C$_{4}$O$_{3}$Ti$_{8}$ in C2/m; DFT (r2SCAN); DOS at the Fermi level: 0.42 per eV per atom
Ta4Nb3Ru in P4/mmm; DFT (r2SCAN); DOS at the Fermi level: 0.93 per eV per atom
Sr2FeIr2 in Immm; DFT (r2SCAN); DOS at the Fermi level: 0.47 per eV per atom
AuCr$_{2}$Pd$_{6}$ in Fmmm; DFT (r2SCAN); DOS at the Fermi level: 0.92 per eV per atom
CuGa$_{2}$Ni$_{2}$ in P4/mbm; DFT (r2SCAN); DOS at the Fermi level: 0.42 per eV per atom
La2IrTe in R3m; r2SCAN+rVV10; DOS at the Fermi level: 0.80 per eV per atom
Ti3NbN in C2/m; DFT (r2SCAN); DOS at the Fermi level: 0.96 per eV per atom
La3Co4Ge4 in I-43m; DFT (r2SCAN); DOS at the Fermi level: 0.43 per eV per atom